{"compound": "GaBNAs", "space_group": "No. 187", "system": "(0001) in-plane biaxial strain of +1%, no out-of-plane cell relaxation", "method": "B3PW91", "calculated smallest direct gap [eV]": 1.084}
{"compound": "Mg2Al2Te4Se", "space_group": "P-3m1", "system": "+1% uniaxial strain along [1-100]", "method": "HSE06+D3", "calculated smallest direct gap [eV]": 1.690}
{"compound": "Cd2Hg2ZnSe5", "space_group": "Cm", "system": "-1.5% biaxial strain in the (001) plane", "method": "r²SCAN+SOC", "calculated smallest direct gap [eV]": 0.267}
{"compound": "C2H6Se2", "space_group": "P212121", "method": "HSE06+D3(BJ)", "calculated smallest direct gap [eV]": 4.567, "hole mass (harmonic mean over directions) [m_e]": 2.806}
{"compound": "W4S7Se", "space_group": "Cm", "method": "r²SCAN+D3(BJ)", "calculated smallest direct gap [eV]": 1.677}
{"compound": "GaTaO4", "space_group": "F-43m", "method": "PBEsol+U", "calculated smallest direct gap [eV]": 4.887}
{"compound": "TeSO₄", "space_group": "No. 15", "method": "rev-vdW-DF2", "calculated smallest direct gap [eV]": 2.616}
{"compound": "BeNa₂GeAs₂", "space_group": "No. 156", "method": "HSE06", "calculated smallest direct gap [eV]": 1.726, "median energy of the optical transitions [eV]": 4.144}